formula	space group	functional	remark	formation energy [eV per atom]
BaCuBSe3	C2/m, No. 12	r2SCAN+D3(BJ)-ATM+SOC	doubtful: it includes the strain energy of another functional's geometry	-0.88
Ta2MoSi6	C222	DFT-r2SCAN	-	-0.43
CaNiPN	P4/nmm, No. 129	DFT-HSE06	doubtful: it includes the strain energy of another functional's geometry	-0.97
Mg3Rh2IrIn3	P-62m, No. 189	DFT-r2SCAN	-	-0.40